With r2SCAN+U, we obtain for triclinic Cr2NbV3P6O24 (P1) a cell volume of 449.3 Å³, a number of atoms in the cell of 36 and a volume per atom of 12.48 Å³. With BEEF-vdW, we obtain for tetragonal TaIrGa5 intermetallic (P4/mmm) a cell volume (7 atoms) of 119.1 Å³ and a volume per atom of 17.01 Å³. With r2SCAN+rVV10, we obtain for orthorhombic NaAg3O2 (sodium silver oxide) (Ibam) a cell volume (Z = 4) of 372.7 Å³ and a volume per atom of 15.53 Å³. With r2SCAN, we obtain for tetragonal CoNi6Rh intermetallic (P4/mmm) a cell volume of 88.64 Å³ and a number of atoms in the cell of 8. With r2SCAN, we obtain for rhombohedral Cu3AuS2 (copper gold sulfide) (R-3m) a cell volume (hexagonal axes) of 375.5 Å³ and a number of formula units Z of 3. Calculations on KNa2Sb (P-3m1) with HSEsol yield a cell volume (Z = 2) of 259.9 Å³. Calculations on HfVB2 (Amm2) with PET-OMAD-S (machine-learned potential) yield a cell volume of 86.52 Å³ and a number of formula units Z of 2. With r2SCAN, we obtain for tetragonal FeNiBe2 intermetallic (P4/mmm) a cell volume of 36.36 Å³, a number of atoms in the cell of 4 and a volume per atom of 9.090 Å³. With r2SCAN+rVV10, we obtain for tetragonal TbSb2 (terbium diantimonide) (P4/nmm) a cell volume of 164.0 Å³ and a number of atoms in the cell of 6. With r2SCAN, we obtain for MgTiN2 (R-3m) a cell volume (hexagonal axes) of 117.2 Å³, a number of atoms in the cell of 12 and a volume per atom of 9.769 Å³. Calculations on monoclinic P2S3 (diphosphorus trisulfide) (P2_1/c) with rev-vdW-DF2 yield a cell volume of 439.2 Å³ and a number of atoms in the cell of 20. Calculations on monoclinic Ga4SeS3 (Cm) with r2SCAN+D3(BJ) yield a cell volume of 357.9 Å³ and a number of formula units Z of 2. With SevenNet-l3i5 (machine-learned potential), we obtain for Ti3Ni4Ge2Sn2 (Immm) a cell volume of 339.6 Å³ and a number of formula units Z of 2. Calculations on Na2WF6 (Immm) with r2SCAN yield a cell volume of 214.1 Å³ and a number of formula units Z of 2. With r2SCAN+rVV10, we obtain for SnSTe (C2/m) a cell volume of 345.0 Å³ and a number of atoms in the cell of 12. Calculations on tetragonal BaYLi2 intermetallic (P4/mmm) with HSE06 yield a cell volume of 133.2 Å³, a number of atoms in the cell of 4 and a volume per atom of 33.30 Å³. With PET-MAD-S 1.6 (machine-learned potential), we obtain for monoclinic CaTiF6 (calcium hexafluorotitanate) (C2/m) a cell volume of 278.3 Å³ and a number of atoms in the cell of 16. With r2SCAN+rVV10, we obtain for monoclinic Ir2WO7 (iridium tungsten oxide) (P2_1) a cell volume (Z = 8) of 880.8 Å³. With r2SCAN+U, we obtain for triclinic V2NiTe2O10 (P-1) a cell volume (15 atoms) of 178.7 Å³. Calculations on orthorhombic SrGaAlTe4 (strontium gallium aluminum telluride) (I222) with MACE-MPA-0 (machine-learned potential) yield a cell volume (Z = 2) of 479.3 Å³. Calculations on cubic TiSi15C16 (I-43m) with r2SCAN yield a cell volume of 672.0 Å³ and a number of atoms in the cell of 64. Calculations on HfIr (P4/mmm) with r2SCAN yield a cell volume of 34.52 Å³ and a number of atoms in the cell of 2. Calculations on triclinic GaSeTe (P1) with PBEsol yield a cell volume (Z = 2) of 158.2 Å³. With PBE, we obtain for orthorhombic KScPb2O6 (potassium scandium lead oxide) (Amm2) a cell volume of 320.5 Å³, a number of formula units Z of 2 and a volume per atom of 16.02 Å³.